Calculated properties

compound & space group & system & method & remark & result \\
\hline
Ti3MoRu2 & Cmmm & - & MS0 & doubtful: it includes the strain energy of another functional's geometry & E_f -0.60 eV per atom \\
trigonal Ba₂P & P-3m1 & - & r²SCAN+rVV10 & - & C11 33.5 GPa; C12 10.8 GPa; C13 3.6 GPa; C33 24.2 GPa; C44 0.8 GPa; C14 -0.7 GPa \\
hexagonal YCu₅(10-10) on a trigonal Sm₂O₂S(01-11) substrate & - & - & r²SCAN+rVV10 & this method failed a lab check: work of separation & work of interfacial separation 1.37 J m⁻² \\
Al3NbO6 & C2/c & no spin & r2SCAN & - & average volume per atom 9.9 A^3/atom \\
Si2N3H & Cmc21 & - & r²SCAN+rVV10 & - & ρ_calc 2.77 g/cc; decomposition energy (negative if stable) -15 meV per atom; E_coh per atom 5.53 eV per atom \\
tetragonal Mg₂SmH₇ & P4₁2₁2 & - & r2SCAN & - & Raman shift of the strongest line 622 cm^-1; percent area of the most intense Raman band 15; scattering efficiency of the strongest Raman line 360 ×10⁻⁹ per cm per sr; spectrally integrated Raman efficiency (all bands) 2400 ×10⁻⁹ per cm per sr; ⟨ε_∞⟩ 5.77 \\
Cs4PaO2(CO3)3 & C2/c & - & r2SCAN & may be too low, without LO-TO splitting & maximum phonon wavenumber 1519 cm^-1 \\
triclinic Fe₃MnZn₄O₈ & P1 & - & r²SCAN+U & the magnetic order is undecided & largest atomic magnetic moment 3.98 Bohr magnetons; net magnetization 0.00 T; energy of the lowest non-ferromagnetic order relative to the ferromagnetic state -92 meV per magnetic atom \\
double perovskite tricalcium tellurate & - & vacant O site, Wyck. 4e, frac. coords 0.17 0.18 0.45, defect's lowest-energy growth limit & r²SCAN with HSE06 band edges & further charges may be stable & formation energy at the VBM for charge state +2 -3.19 eV; formation energy at the VBM for charge state +1 -0.69 eV; formation energy at the VBM for charge state 0 1.69 eV \\
YbPdTl & P-62m & - & r2SCAN & - & E_f -0.67 eV per atom \\
hexagonal Mo₆Ga₂KN₉ & P-6 & - & r2SCAN & - & ρ_calc 6.74 g/cc; E_coh per atom 5.14 eV per atom; DOS at the Fermi level 0.114 per eV per atom \\
cubic Ga₇Pd₃ & Im-3m & - & r2SCAN & - & superconducting gap Δ 0.023 meV; superconducting London penetration depth 45 nm; superconducting coherence length 6100 nm; phonon-enhanced Sommerfeld coefficient 6.5 mJ/(K² mol of formula units); spin-summed Fermi-level DOS 0.20 per eV per atom; ω_p 5.2 eV \\
Ir3Ge7-type trimolybdenum heptaantimonide & - & - & r2SCAN & - & average volume per atom 22.3 A^3/atom \\
orthorhombic Pd₅Rh (010) surface & Cmmm & film 5.8 angstroms in thickness & r2SCAN & - & surface formation energy 1.71 J m⁻² \\
monoclinic RuOsP₄ & P2/m & with the lattice vectors of OsRuAs₄ & PBEsol+DMFT & - & largest local d moment surviving at long times in the paramagnet 0.000 Bohr magnetons; largest unscreened (instantaneous) d-shell local moment 1.438 Bohr magnetons \\
cubic trimagnesium dinitride (Mg₃N₂) & Ia-3 & electron carriers & HSE06 + spin-orbit coupling & - & thermoelectric power (TEP) at room temperature with doping of 1e+18 per cubic centimetre -298 μV/K; thermoelectric power (TEP) at room temperature with doping of 1e+19 per cubic centimetre -124 μV/K; thermoelectric power (TEP) at room temperature with doping of 1e+20 per cubic centimetre -32 μV/K \\
orthorhombic AlSrRbF₆ & Imma & - & r2SCAN & - & average electron effective mass 0.55 m_0 \\
monoclinic ordered CuAlTe₁.₅Se₀.₅ & C2 & positive charge carriers (holes) & r²SCAN + spin-orbit coupling & - & largest ratio of power factor to scattering time at room temperature with a thermopower of at least 100 μV/K in magnitude 6.2 ×10¹⁰ W/(m K² s); largest ratio of power factor to scattering time at 600 K with a thermopower of at least 100 μV/K in magnitude 26 ×10¹⁰ W/(m K² s) \\
elemental silicon (Si) & - & substitutional Pt impurity & r²SCAN with HSE06 band edges & - & number of unpaired electrons (q = +1) 1; number of unpaired electrons (q = 0) 0.00; number of unpaired electrons (q = -1) 1 \\
monoclinic Pt₂BaP₃ & P2₁/c & Ge on the P site, Wyck. 4e, frac. coords 0.28 0.62 0.58, defect's lowest-energy growth limit & r²SCAN with HSE06 band edges & further charges may be stable & formation energy at the VBM for charge state +1 0.35 eV; formation energy at the VBM for charge state -1 0.95 eV \\
monoclinic ordered Hg₀.₄Zn₀.₆S & C2 & - & r²SCANh & - & electronic part of the relative permittivity (ε_el) 6.17; lowest zone-center optical phonon frequency 41 cm^-1; highest phonon frequency at Γ with the non-analytical term correction 333 cm^-1 \\
orthorhombic Zn₂Au₁₀Sr & Fmmm & - & r2SCAN & - & computed E_g^SOC 0.00 eV \\
orthorhombic magnesium ditantalate (MgTa₂O₆) & Pmn2₁ & - & r2SCAN & - & n(Ta 5d) per atom summed over filled states 2.3; centre of gravity of the occupied Ta 5d states with respect to the top of the valence band -3.73 eV; n(O 2p) per atom summed over filled states 5.0; centre of gravity of the occupied O 2p states with respect to the top of the valence band -2.30 eV \\
rhombohedral Pb₂BaP₂ & R-3m & - & r²SCAN+rVV10 & - & average electron effective mass 0.18 m_0 \\